Calculated properties

Q: What does r2SCAN+U give for Mg3RuW4O16 (P-1)?
A: The density is 7.37 g/cm³ and the energy above competing phases is 41 meV/atom.

Task: estimate the r2SCAN+rVV10 result for Cu2RuS3 (Pca21).
Answer: density 6.28 g/cm³, energy above competing phases 134 meV/atom and cohesive energy 4.38 eV/atom